r2SCAN on a learned potential's paths run on Ruddlesden-Popper Sr2TiO4 in I4/mmm, Sr migration by the vacancy mechanism, charge: 2, path: the easiest finished: Em = 1.81 eV
RPA+ on r2SCAN's orbitals run on polar orthorhombic HfO2, Fe_i diffusion, q=0, unpaired electrons: 2 (remark: this method missed its lab check) finished: diffusion barrier along [0 0 1] = 1.53 eV
DFT (r2SCAN) run on SiC, Fe migration by the interstitial mechanism, 3C, charge 0, unpaired electrons: 2 (remark: this method missed its lab check) finished: migration barrier in all three dimensions = 2.86 eV
DFT (r2SCAN) run on hcp Ti, F_i diffusion finished: energy barrier for three-dimensional migration = 1.51 eV
DFT (r2SCAN) run on GaN, Ge_i diffusion, q=+2 (remark: this method missed its lab check) finished: Em in the (0 0 1) plane = 0.75 eV